Calculated properties

compound; space group; case; method; remark; result
Br8 Cu3 Tl1; Pm; -; r2SCAN+U+rVV10; -; "occupation n_6s per Tl atom 1.2; centre of gravity of the occupied Tl 6s states with respect to the Fermi energy -7.00 eV; occupation n_6p per Tl atom 1.4; occupation n_3d per Cu atom 9.6; centre of gravity of the occupied Cu 3d states with respect to the Fermi energy -3.31 eV; occupation n_4p per Br atom 5.4"
a-Ge₂₈Sb₁₉Te₂₈Se₂₅ (at.%); -; -; r2SCAN+rVV10; a learned potential made the glass; "site-averaged Ge Born charge 2.19 e; site-averaged Sb Born charge 2.66 e; site-averaged Se Born charge -2.31 e; site-averaged Te Born charge -1.98 e"
orthorhombic perovskite cadmium hafnate; -; -; r2SCAN + SOC; -; "valence-band spin splitting 0.00 meV; valence-band spin-splitting coefficient α 0.00 eV Å; conduction band spin-splitting energy 0.00 meV; spin-splitting coefficient α for conduction electrons 0.00 eV Å"
F6 Rh1 Tl3; Fm3̄m; -; r2SCAN+rVV10; -; average volume per atom 18.1 A^3/atom
Be1 Cu2 Se4 Sn1 (102) surface; I4̄; top layer Se, then Cu₂BeSnSe, from the bulk band edges; HSE06 hybrid DFT; -; surface ionization potential 5.86 eV
Al4 Mn5 V1; P4/mmm; -; r2SCAN meta-GGA; -; computed energy gap 0.00 eV
Ge1 Ir1 Mn1; P6̄2m; -; r2SCAN meta-GGA; -; "orbital-resolved DOS at E_F for Mn 3d (eV⁻¹ per Mn atom) 0.24; orbital-resolved DOS at E_F for Ir 5d (eV⁻¹ per Ir atom) 0.26; orbital-resolved DOS at E_F for Ge 4s (eV⁻¹ per Ge atom) 0.020; orbital-resolved DOS at E_F for Ge 4p (eV⁻¹ per Ge atom) 0.17"
Sn(101) on an Ag(111) substrate; -; -; r2SCAN+rVV10; -; "W_sep 1.54 J/m2; shortest interatomic distance across the interface 2.72 Å; work function of Sn minus that of Ag -0.267 eV"